DFT results

PET-OMAD-S (machine-learned potential) predicts that V2TlS2 (#139) has a volume per atom of 18.5 Å³/atom. r2SCAN+rVV10 predicts that K3CuAu2Bi2 (#12) has a ΔH_f of -0.34 eV atom⁻¹. r2SCAN gives Sc3Fe2Si3 (#63) a calculated density of 4.29 g/cm3, a signed distance to the hull of all other phases (positive above) of 0 meV atom⁻¹, a cohesive energy per atom of 5.10 eV atom⁻¹ and a total DOS at the Fermi energy of 0.35 per eV per atom. r2SCAN+rVV10 gives CsCr3Te3 (P63/m) a calculated density of 5.42 g/cm3, a signed distance to the hull of all other phases (positive above) of 6 meV atom⁻¹ and a cohesive energy per atom of 3.37 eV atom⁻¹. PBEsol predicts that HoVO4 (#88) has a ΔH_f of -3.08 eV atom⁻¹. PBEsol gives alpha-rhombohedral B (-1.6% biaxial strain in the (10-10) plane) a static relative permittivity of 9.7. Experiment gives unstrained B (phase not stated) a static permittivity of 12 (at radio frequencies, approximate). HSE06 predicts that TlNO3 (#62) has a computed direct band gap of 4.59 eV. PBE0@PBE predicts that rock-salt RbCl (Fm-3m) has a computed E_g (direct) of 7.096 eV. When it is measured, the band gap is 8.3 eV.